Task: estimate the r²SCAN result for TlBa2F8 (Imm2, no. 44).
Answer: unit cell volume (Z = 2) 333.3 Å³

Q: What does r²SCAN give for Ti3W10C13 (P-6)?
A: The cell volume (26 atoms) is 272.5 Å³ and the volume per atom is 10.48 Å³.

Q: What does rev-vdW-DF2 give for rock-salt EuS (Fm-3m)?
A: The volume of the unit cell is 194.6 Å³ and the number of atoms in the cell is 8.

Q: What does rVV10 give for C10H4N4S4 (P21/c, no. 14)?
A: The cell volume V (Z = 2) is 559.9 Å³.

Task: estimate the r²SCAN result for Li2MgNb4O8 (P2/m).
Answer: conventional cell volume 154.0 Å³ and number of atoms in the cell 15

Task: estimate the rev-vdW-DF2 result for 2H-lead diiodide.
Answer: unit cell volume 127.1 Å³ and number of atoms in the cell 3

Task: estimate the MACE-MPA-0 (machine-learned potential) result for Ba2ZrHfO6 (Fm-3m).
Answer: unit cell volume 605.7 Å³ and number of formula units Z 4

Task: estimate the PBE result for TaV2Nb3N6 (P-62m, no. 189).
Answer: cell volume (12 atoms) 122.7 Å³